Simulation summary

Calculations on PrCr4Al8 (I4/mmm) with DFT-r2SCAN yield a bulk modulus of 95 GPa.

With DFT-r2SCAN, we obtain for zirconium(IV) oxide (I4/m) a bulk modulus of 113 GPa. In the lab, ZrO2 (ZrO2 type, 7-coordinated, P21/c) shows a bulk modulus of 210 GPa.

Calculations on Al3Ga2As5 (R3m) with MACE-MPA-0 (machine-learned potential) yield a bulk modulus of 77 GPa.

Calculations on L12 Zr3Al with optB88-vdW yield a bulk modulus of 102 GPa.

Calculations on D03-type vanadium-gallium with DFT-r2SCAN yield a bulk modulus of 152 GPa.

Calculations on Zr4Al3C6 (P63/mmc) with DFT-r2SCAN yield a bulk modulus of 209 GPa.

With DFT-r2SCAN, we obtain for Ti2TaIr (Ama2) a bulk modulus of 205 GPa.

With DFT-r2SCAN, we obtain for cuprous tetrafluoroborate (P21/c) a bulk modulus of 18 GPa.

Calculations on Hf4InGeN2 (P-6m2) with DFT-r2SCAN yield a bulk modulus of 166 GPa.

With DFT-r2SCAN, we obtain for Ti3Pt2C2 (R-3m) a bulk modulus of 218 GPa.

Calculations on Bi3B6O14 (P1) with DFT-r2SCAN yield a bulk modulus of 72 GPa.

Calculations on Sc2SeP (R3m) with DFT-PBEsol yield a bulk modulus of 95 GPa.